Simulation summary

* Sc2TeS2 (Immm), holes: r²SCAN with spin–orbit coupling (remark: The undoped crystal's own electrons and holes change the coefficient by 10 μV/K or more up to 10¹⁸ per cm³ at 900 K, and the second set's often at heavier doping and lower temperature too. Those values hang on the gap, and on giving electrons and holes the same relaxation time. r2SCAN usually makes a gap too narrow. HSE06 gives these bands a gap of 1.43 eV) Seebeck coefficient S at T = 300 K and doping concentration 1e+18 cm⁻³ 374 μV K⁻¹, Seebeck coefficient S at T = 300 K and doping concentration 1e+19 cm⁻³ 188 μV K⁻¹, Seebeck coefficient S at T = 300 K and doping concentration 1e+20 cm⁻³ 63 μV K⁻¹, Seebeck coefficient S at T = 300 K and doping concentration 1e+21 cm⁻³ 36 μV K⁻¹
* monoclinic La2MgSnO6 (P21/c), hole carriers: HSE06 with spin–orbit coupling Seebeck coefficient S at T = 300 K and doping concentration 1e+18 cm⁻³ 554 μV K⁻¹, Seebeck coefficient S at T = 300 K and doping concentration 1e+19 cm⁻³ 358 μV K⁻¹, Seebeck coefficient S at T = 300 K and doping concentration 1e+20 cm⁻³ 182 μV K⁻¹, Seebeck coefficient S at T = 300 K and doping concentration 1e+21 cm⁻³ 109 μV K⁻¹
* GaVO4 (C2/m), electrons: r²SCAN with spin–orbit coupling Seebeck coefficient S at T = 300 K and doping concentration 1e+18 cm⁻³ -788 μV K⁻¹, Seebeck coefficient S at T = 300 K and doping concentration 1e+19 cm⁻³ -590 μV K⁻¹, Seebeck coefficient S at T = 300 K and doping concentration 1e+20 cm⁻³ -392 μV K⁻¹, Seebeck coefficient S at T = 300 K and doping concentration 1e+21 cm⁻³ -197 μV K⁻¹
* YAsTe (Pnma), electrons: r²SCAN with spin–orbit coupling (remark: The undoped crystal's own electrons and holes change the coefficient by 10 μV/K or more up to 10²⁰ per cm³ at 300 K, up to 10²⁰ at 600 K and up to 10²⁰ at 900 K, and the second set's often at heavier doping and lower temperature too. Those values hang on the overlap, and on giving electrons and holes the same relaxation time. r2SCAN can close a real gap. HSE06 gives these bands no gap) Seebeck coefficient S at T = 300 K and doping concentration 1e+18 cm⁻³ -5 μV K⁻¹, Seebeck coefficient S at T = 300 K and doping concentration 1e+19 cm⁻³ -5 μV K⁻¹, Seebeck coefficient S at T = 300 K and doping concentration 1e+21 cm⁻³ -21 μV K⁻¹
* NbAs2 (C2/m), holes: r²SCAN with spin–orbit coupling (remark: The undoped crystal's own electrons and holes change the coefficient by 10 μV/K or more up to 10²⁰ per cm³ at 300 K, up to 10²¹ at 600 K and up to 10²¹ at 900 K, and the second set's often at heavier doping and lower temperature too. Those values, of which some even have their sign reversed, hang on the overlap, and on giving electrons and holes the same relaxation time. r2SCAN can close a real gap. HSE06 gives these bands no gap) Seebeck coefficient S at T = 300 K and doping concentration 1e+18 cm⁻³ 2 μV K⁻¹, Seebeck coefficient S at T = 300 K and doping concentration 1e+19 cm⁻³ 4 μV K⁻¹, Seebeck coefficient S at T = 300 K and doping concentration 1e+20 cm⁻³ 22 μV K⁻¹, Seebeck coefficient S at T = 300 K and doping concentration 1e+21 cm⁻³ 35 μV K⁻¹
* orthorhombic MgMoTeO6 (P21212), hole carriers: HSE06 with spin–orbit coupling Seebeck coefficient S at T = 300 K and doping concentration 1e+18 cm⁻³ 767 μV K⁻¹, Seebeck coefficient S at T = 300 K and doping concentration 1e+19 cm⁻³ 569 μV K⁻¹, Seebeck coefficient S at T = 300 K and doping concentration 1e+20 cm⁻³ 372 μV K⁻¹, Seebeck coefficient S at T = 300 K and doping concentration 1e+21 cm⁻³ 186 μV K⁻¹
* Zn3(AsO4)2 (P21/c), electrons: HSE06 with spin–orbit coupling Seebeck coefficient S at T = 300 K and doping concentration 1e+18 cm⁻³ -364 μV K⁻¹, Seebeck coefficient S at T = 300 K and doping concentration 1e+19 cm⁻³ -177 μV K⁻¹, Seebeck coefficient S at T = 300 K and doping concentration 1e+20 cm⁻³ -51 μV K⁻¹
* monoclinic BaAuSe3 (P21/m), electrons as charge carriers: r²SCAN with spin–orbit coupling (remark: The undoped crystal's own electrons and holes change the coefficient by 10 μV/K or more up to 10²¹ per cm³ at 300 K, up to 10²¹ at 600 K and up to 10²¹ at 900 K, and the second set's often at heavier doping and lower temperature too. Those values, of which some even have their sign reversed, hang on the overlap, and on giving electrons and holes the same relaxation time. r2SCAN can close a real gap. HSE06 gives these bands no gap) Seebeck coefficient S at T = 300 K and doping concentration 1e+18 cm⁻³ 0 μV K⁻¹, Seebeck coefficient S at T = 300 K and doping concentration 1e+19 cm⁻³ 0 μV K⁻¹, Seebeck coefficient S at T = 300 K and doping concentration 1e+20 cm⁻³ 1 μV K⁻¹, Seebeck coefficient S at T = 300 K and doping concentration 1e+21 cm⁻³ 3 μV K⁻¹
* CdC5ONH5Cl2 (C2/c), electrons: r²SCAN with spin–orbit coupling Seebeck coefficient S at T = 300 K and doping concentration 1e+18 cm⁻³ -696 μV K⁻¹, Seebeck coefficient S at T = 300 K and doping concentration 1e+19 cm⁻³ -498 μV K⁻¹, Seebeck coefficient S at T = 300 K and doping concentration 1e+20 cm⁻³ -300 μV K⁻¹, Seebeck coefficient S at T = 300 K and doping concentration 1e+21 cm⁻³ -106 μV K⁻¹
* rhombohedral HgInPSe (R3m), electrons as charge carriers: HSE06 with spin–orbit coupling Seebeck coefficient S at T = 300 K and doping concentration 1e+18 cm⁻³ -142 μV K⁻¹, Seebeck coefficient S at T = 300 K and doping concentration 1e+19 cm⁻³ -46 μV K⁻¹
* rhombohedral YBr3 (R-3), hole carriers: r²SCAN with spin–orbit coupling Seebeck coefficient S at T = 300 K and doping concentration 1e+18 cm⁻³ 551 μV K⁻¹, Seebeck coefficient S at T = 300 K and doping concentration 1e+19 cm⁻³ 355 μV K⁻¹, Seebeck coefficient S at T = 300 K and doping concentration 1e+20 cm⁻³ 173 μV K⁻¹, Seebeck coefficient S at T = 300 K and doping concentration 1e+21 cm⁻³ 62 μV K⁻¹
* Sr(OH)I (Pnma), holes: HSE06 with spin–orbit coupling Seebeck coefficient S at T = 300 K and doping concentration 1e+18 cm⁻³ 678 μV K⁻¹, Seebeck coefficient S at T = 300 K and doping concentration 1e+19 cm⁻³ 479 μV K⁻¹, Seebeck coefficient S at T = 300 K and doping concentration 1e+20 cm⁻³ 282 μV K⁻¹, Seebeck coefficient S at T = 300 K and doping concentration 1e+21 cm⁻³ 82 μV K⁻¹
* HgAsP (R3m), holes: r²SCAN with spin–orbit coupling (remark: The undoped crystal's own electrons and holes change the coefficient by 10 μV/K or more up to 10¹⁸ per cm³ at 600 K and up to 10¹⁹ at 900 K, and the second set's often at heavier doping and lower temperature too. Those values, of which some even have their sign reversed, hang on the gap, and on giving electrons and holes the same relaxation time. r2SCAN usually makes a gap too narrow. HSE06 gives these bands a gap of 0.70 eV) Seebeck coefficient S at T = 300 K and doping concentration 1e+18 cm⁻³ 531 μV K⁻¹, Seebeck coefficient S at T = 300 K and doping concentration 1e+19 cm⁻³ 333 μV K⁻¹, Seebeck coefficient S at T = 300 K and doping concentration 1e+20 cm⁻³ 141 μV K⁻¹, Seebeck coefficient S at T = 300 K and doping concentration 1e+21 cm⁻³ 24 μV K⁻¹
* La2Mo2O9 (P1), holes: HSE06 with spin–orbit coupling Seebeck coefficient S at T = 300 K and doping concentration 1e+18 cm⁻³ 684 μV K⁻¹, Seebeck coefficient S at T = 300 K and doping concentration 1e+19 cm⁻³ 485 μV K⁻¹, Seebeck coefficient S at T = 300 K and doping concentration 1e+20 cm⁻³ 288 μV K⁻¹, Seebeck coefficient S at T = 300 K and doping concentration 1e+21 cm⁻³ 90 μV K⁻¹
* LiAlCl4 (P21/c), holes: HSE06 with spin–orbit coupling (remark: The holes are so heavy that they may hop rather than move in bands, which the calculation assumes) Seebeck coefficient S at T = 300 K and doping concentration 1e+18 cm⁻³ 777 μV K⁻¹, Seebeck coefficient S at T = 300 K and doping concentration 1e+19 cm⁻³ 579 μV K⁻¹, Seebeck coefficient S at T = 300 K and doping concentration 1e+20 cm⁻³ 380 μV K⁻¹, Seebeck coefficient S at T = 300 K and doping concentration 1e+21 cm⁻³ 183 μV K⁻¹
* monoclinic Y2ZnPtO6 (P21/c), electrons as charge carriers: r²SCAN with spin–orbit coupling Seebeck coefficient S at T = 300 K and doping concentration 1e+18 cm⁻³ -644 μV K⁻¹, Seebeck coefficient S at T = 300 K and doping concentration 1e+19 cm⁻³ -446 μV K⁻¹, Seebeck coefficient S at T = 300 K and doping concentration 1e+20 cm⁻³ -252 μV K⁻¹, Seebeck coefficient S at T = 300 K and doping concentration 1e+21 cm⁻³ -91 μV K⁻¹